Within GAM, the (100) surface of CuIn2AsSe2 (I-4m2) (8.4 Å film) is found to have a CBM depth below vacuum of 4.3 eV.

Within DFT-r2SCAN, the (001) face of tetragonal Ba₃Si₄ (barium silicide) (P4₂/mnm) (top layer half a plane of Ba, then Ba, from the bulk band edges) is found to have a CBM depth below vacuum of 2.4 eV.

Within DFT-r2SCAN, the (0001) face of trigonal SrMg₅P₄ (strontium magnesium phosphide) (P3̄m1) (top layer half a plane of Mg, then P, from the bulk band edges) is found to have a CBM depth below vacuum of 2.3 eV.

columbite-type nickel metavanadate(100) surface (Pbcn) (top layer O, then V, from the bulk band edges) was studied in r2SCAN+U, where its CBM depth below vacuum equals 5.7 eV.

tetragonal MgTl₂SiTe₄(100) surface (I4̄2m) (8.3 Å thick layer) was studied in DFT-PBEsol, where its CBM depth below vacuum equals 4.5 eV.

Within DFT-HSE06, spinel manganese gallate(110) surface (top layer half a plane of Ga, then O, from the bulk band edges) is found to have a CBM depth below vacuum of 3.4 eV.

orthorhombic tin(II) sulfide(010) surface (Cmc2₁) (top layer Sn, then S, from the bulk band edges) was studied in DFT-HSE06, where its CBM depth below vacuum equals 3.4 eV. Measurements on SnS (Pnma) find a surface electron affinity of 3.65 eV (single crystal, 300 K, XPS and IPES).

Within DFT-r2SCAN, the (0001) surface of ZnSbAsO6 (P-31c) (ending in half a plane of Zn over 3 O, from the bulk band edges) is found to have a CBM depth below vacuum of 5.4 eV.

Within DFT-HSE06, the (001) face of orthorhombic BaLaAlO₄ (barium lanthanum aluminum oxide) (P2₁2₁2₁) (top layer La, then O, from the bulk band edges) is found to have a CBM depth below vacuum of -0.9 eV.

The (010) face of orthorhombic Ca₂PtO₄ (calcium platinum oxide) (Pbam) (top layer Ca, then O, from the bulk band edges) was studied in DFT-HSE06, where its CBM depth below vacuum equals 2.1 eV.

Within DFT-HSE06, the (100) face of orthorhombic LiSrSb (lithium strontium antimonide) (Pnma) (top layer half a plane of Sr, then Li, Sb, Sb, Li, 2 Sr and Li, from the bulk band edges) (remark: The ionisation energy lies outside the usual range, so it may be wrong) is found to have a CBM depth below vacuum of 0.6 eV.

Within DFT-HSE06, the (010) face of monoclinic CdZnS₂ (cadmium zinc sulfide) (Cm) (9.8 Å thick layer) is found to have a CBM depth below vacuum of 3.7 eV.

Within DFT-HSE06, the (10-14) surface of KBiSe2 (R-3m) (ending in Se over KBi, from the bulk band edges) is found to have a CBM depth below vacuum of 3.3 eV.

The (001) surface of Ruddlesden-Popper Ba2ZrO4 (I4/mmm) (ending in O over Ba, from the bulk band edges) was studied in DFT-HSE06, where its CBM depth below vacuum equals 0.0 eV.

Within DFT-HSE06, triclinic magnesium pyrovanadate(001) surface (top layer O, then O, Mg and V, from the bulk band edges) is found to have a CBM depth below vacuum of 4.0 eV.

Within DFT-HSE06, a freestanding sheet of orthorhombic MnTeMoO₆ (P2₁2₁2) (number of layers: 1) (remark: not the ground state) is found to have a CBM depth below vacuum of 4.5 eV.

Within DFT-HSE06, monoclinic Cd₂OS(301̄) surface (Cm) (top layer 2 Cd, then CdO₂S₂, from the bulk band edges) is found to have a CBM depth below vacuum of 5.0 eV.

Within DFT-PBEsol, a (100) film of CsAgBr2 (about 10 Å thick, with Cu for the outermost Ag) is found to have a CBM depth below vacuum of 2.9 eV.

Within DFT-r2SCAN, orthorhombic IrSbS(010) surface (Pca2₁) (top layer S, then Ir, from the bulk band edges) is found to have a CBM depth below vacuum of 4.6 eV.

Within sX-LDA, the (100) face of orthorhombic CdHgS₂ (cadmium mercury sulfide) (Pna2₁) (3.6 Å thick layer) is found to have a CBM depth below vacuum of 4.1 eV.

The (010) surface of Sr2Sn(OH)8 (P21/c) (ending in H over O, from the bulk band edges) was studied in DFT-HSE06, where its CBM depth below vacuum equals 1.1 eV.

Within DFT-r2SCAN, monoclinic Ca₂ZnAsN(100) surface (P2₁/m) (top layer CaN, then Ca, from the bulk band edges) is found to have a CBM depth below vacuum of 1.4 eV.

Within DFT-PBEsol, tetragonal Ge₂Si(101) surface (I4₁/amd) (film thickness: 3.9 Å, termination: H) is found to have a CBM depth below vacuum of 3.0 eV.

Within DFT-HSE06, the (111) face of monoclinic CdAl₄O₇ (cadmium aluminum oxide) (C2/c) (top layer O, then Cd, Al and O, from the bulk band edges) is found to have a CBM depth below vacuum of 3.4 eV.